Computed values

compound  symmetry  functional  result  observed
Ga1 La3 Zn2  #65  r²SCAN  E_hull 28 meV per atom; cohesive energy 3.35 eV/atom; DOS(EF) 1.14 per eV per atom; unrenormalized Sommerfeld coefficient γ0 16.08 mJ/(mol K²); calculated density 6.41 g/cm³  -
Hf2Pd9Au  P4/mmm  r²SCAN  E_hull 0.0 meV per atom; cohesive energy 5.07 eV/atom; DOS(EF) 0.31 per eV per atom; unrenormalized Sommerfeld coefficient γ0 8.8 mJ/(mol K²); calculated density 13.28 g/cm³; SOC-corrected formation energy -0.647 eV/atom  -
Co1 Zn3  #194  r²SCAN  E_hull 58 meV per atom; cohesive energy 2.29 eV/atom; DOS(EF) 0.40 per eV per atom; unrenormalized Sommerfeld coefficient γ0 3.76 mJ/(mol K²); calculated density 8.27 g/cm³  -
Ag4 La5 Y1  #123  r²SCAN  E_hull 27 meV per atom; cohesive energy 3.72 eV/atom; DOS(EF) 0.92 per eV per atom; unrenormalized Sommerfeld coefficient γ0 21.7 mJ/(mol K²); calculated density 6.84 g/cm³  -
Ge2 Ir1 Pd1 Sr1  #119  r²SCAN  E_hull 46 meV per atom; cohesive energy 4.84 eV/atom; DOS(EF) 0.58 per eV per atom; unrenormalized Sommerfeld coefficient γ0 6.85 mJ/(mol K²); calculated density 9.07 g/cm³; SOC-corrected formation energy -0.676 eV/atom  -
ordered Sr0.5Ca0.5PdGa  #164  r²SCAN  E_hull 48 meV per atom; cohesive energy 3.66 eV/atom; DOS(EF) 0.60 per eV per atom; unrenormalized Sommerfeld coefficient γ0 4.20 mJ/(mol K²); calculated density 5.83 g/cm³  -
Au1 C2 Ge1 Hf4  #187  r²SCAN  E_hull 57 meV per atom; cohesive energy 6.84 eV/atom; DOS(EF) 0.41 per eV per atom; unrenormalized Sommerfeld coefficient γ0 7.68 mJ/(mol K²); calculated density 12.98 g/cm³; SOC-corrected formation energy -0.852 eV/atom  -
Ga12 La2 Pd1  #125  r²SCAN  E_hull 7 meV per atom; cohesive energy 3.57 eV/atom; DOS(EF) 0.27 per eV per atom; unrenormalized Sommerfeld coefficient γ0 9.6 mJ/(mol K²); calculated density 6.91 g/cm³  -
Y3PtAl5  P-62m  r²SCAN  E_hull 0.0 meV per atom; cohesive energy 4.80 eV/atom; DOS(EF) 0.27 per eV per atom; unrenormalized Sommerfeld coefficient γ0 5.67 mJ/(mol K²); calculated density 5.35 g/cm³; SOC-corrected formation energy -0.802 eV/atom  -
Pt2 Rh1 Y1  #123  r²SCAN  E_hull 29 meV per atom; cohesive energy 6.12 eV/atom; DOS(EF) 0.94 per eV per atom; unrenormalized Sommerfeld coefficient γ0 8.88 mJ/(mol K²); calculated density 14.36 g/cm³; SOC-corrected formation energy -0.860 eV/atom  -
Hf1 Ir1 Mn1 Ru1  #216  r²SCAN  E_hull 29 meV per atom; cohesive energy 6.39 eV/atom; DOS(EF) 0.87 per eV per atom; unrenormalized Sommerfeld coefficient γ0 8.16 mJ/(mol K²); calculated density 14.05 g/cm³; SOC-corrected formation energy -0.640 eV/atom  -
Al3 Ca1 Zn2  #191  r²SCAN  E_hull 63 meV per atom; cohesive energy 2.85 eV/atom; DOS(EF) 0.43 per eV per atom; unrenormalized Sommerfeld coefficient γ0 6.06 mJ/(mol K²); calculated density 3.75 g/cm³  -
Ag5GaSn  C2/c  r²SCAN  E_hull 38 meV per atom; cohesive energy 2.89 eV/atom; DOS(EF) 0.27 per eV per atom; unrenormalized Sommerfeld coefficient γ0 4.55 mJ/(mol K²); calculated density 9.42 g/cm³; SOC-corrected formation energy 0.029 eV/atom  -
Bi5 Pd2 Sr4  #10  r2SCAN+rVV10  E_hull 82 meV per atom; cohesive energy 3.44 eV/atom; DOS(EF) 0.39 per eV per atom; unrenormalized Sommerfeld coefficient γ0 10.0 mJ/(mol K²); calculated density 7.75 g/cm³; SOC-corrected formation energy -0.763 eV/atom  -
I6 K1 Sn2  #12  r2SCAN+rVV10  E_hull 64 meV per atom; cohesive energy 2.53 eV/atom; DOS(EF) 0.13 per eV per atom; unrenormalized Sommerfeld coefficient γ0 2.88 mJ/(mol K²); calculated density 4.30 g/cm³; SOC-corrected formation energy -0.679 eV/atom  -
Gd3Pd7P4  C2/m  r²SCAN  E_hull 10 meV per atom; cohesive energy 4.92 eV/atom; DOS(EF) 0.55 per eV per atom; unrenormalized Sommerfeld coefficient γ0 18.1 mJ/(mol K²); calculated density 9.43 g/cm³  -
Al1 Y6 Zn5  #65  r²SCAN  E_hull 4 meV per atom; cohesive energy 3.37 eV/atom; DOS(EF) 0.86 per eV per atom; unrenormalized Sommerfeld coefficient γ0 24.4 mJ/(mol K²); calculated density 5.38 g/cm³  -
Ag2 Mg2 Y1  #164  r²SCAN  E_hull 93 meV per atom; cohesive energy 2.82 eV/atom; DOS(EF) 0.54 per eV per atom; unrenormalized Sommerfeld coefficient γ0 6.35 mJ/(mol K²); calculated density 5.06 g/cm³  -
B1 Bi1 Pd3  #221  r²SCAN  E_hull 128 meV per atom; cohesive energy 4.31 eV/atom; DOS(EF) 0.46 per eV per atom; unrenormalized Sommerfeld coefficient γ0 5.40 mJ/(mol K²); calculated density 11.21 g/cm³; SOC-corrected formation energy -0.113 eV/atom  -
Hf2Co3Si4  Cmce  r²SCAN  E_hull 4 meV per atom; cohesive energy 5.76 eV/atom; DOS(EF) 0.45 per eV per atom; unrenormalized Sommerfeld coefficient γ0 9.54 mJ/(mol K²); calculated density 9.15 g/cm³; SOC-corrected formation energy -0.696 eV/atom  -
Ag3 Au1 Y4  #123  r²SCAN  E_hull 6 meV per atom; cohesive energy 4.04 eV/atom; DOS(EF) 0.54 per eV per atom; unrenormalized Sommerfeld coefficient γ0 10.24 mJ/(mol K²); calculated density 7.70 g/cm³; SOC-corrected formation energy -0.484 eV/atom  -
Ca2Rh2ZnAl  Ibam  r²SCAN  E_hull 86 meV per atom; cohesive energy 3.93 eV/atom; DOS(EF) 0.43 per eV per atom; unrenormalized Sommerfeld coefficient γ0 6.12 mJ/(mol K²); calculated density 5.23 g/cm³  -
Ce7 Ni3  #186  r²SCAN  E_hull 96 meV per atom; cohesive energy 4.31 eV/atom; DOS(EF) 1.92 per eV per atom; unrenormalized Sommerfeld coefficient γ0 45.2 mJ/(mol K²); calculated density 7.79 g/cm³  Sommerfeld coefficient 9170 mJ/(mol K²) (Th7Fe3 type, low-temperature value, specific heat)
TaV3Te8  P-6m2  r2SCAN+rVV10  E_hull 111 meV per atom; cohesive energy 4.00 eV/atom; DOS(EF) 0.30 per eV per atom; unrenormalized Sommerfeld coefficient γ0 8.6 mJ/(mol K²); calculated density 7.11 g/cm³; SOC-corrected formation energy -0.401 eV/atom  -